DFT results

According to r²SCAN, AcBiPo [I4/mmm] has a volume of the unit cell of 444.7 Å³ and a number of formula units Z of 4.
At the r²SCAN level, Ta2O5 [P2/m] shows a volume of the unit cell (77 atoms) of 967.9 Å³.